First-principles data

formula, symmetry, method, cell volume V (28 atoms) [Å³], volume per atom [Å³]
BaSrGa2F10, Imm2, DFT-HSE06, 451.6, 16.13